Computed values

Crystal, Space group, Case, Method, V/N [Å³ per atom]
Sn4SiS4Se6, "P3m1, No. 156", -, optB88-vdW, 24.8
ScAlN2, "C2/m, No. 12", -1% uniaxial deformation along [100], TM, 9.9
Pb3Bi2Se6, R-3m, -, r2SCAN+rVV10, 28.9
B8 BaO, -, +1% equibiaxial strain in (10-10), vdW-DF2, 22.4
Sc3C2, "C2/m, No. 12", -, HISS, 16.8
CaCuAsO4, "Imma, No. 74", -, DFT-r2SCAN, 12.8
RbNpI2Br6, "P-1, No. 2", -, r2SCAN+rVV10, 37.3
AgCuBr2, "P-4m2, No. 115", -, DFT-r2SCAN, 26.2
Mn2FeTaO6, "R3, No. 146", -, r2SCAN+U, 11.2
SrCuPuO5, "C2/c, No. 15", -, DFT-r2SCAN, 14.9
YZr2Al4, "I4/mmm, No. 139", -, MACE-MPA-0 (machine-learned potential), 20.2
LaMn5Si3, "Cmcm, No. 63", -, DFT-r2SCAN, 16.6
K2MgSnCl6, "P2_1/c, No. 14", -, r2SCAN+rVV10, 26.7
FePd5Pt2, "Pbam, No. 55", -, DFT-r2SCAN, 14.8
NbTaSi2C4, P3m1, -2.4% uniaxial strain along [11-20], PET-OMAD-S (machine-learned potential), 12.1
Sr2Pt3AuSn4, P-4m2, -, DFT-r2SCAN, 23.6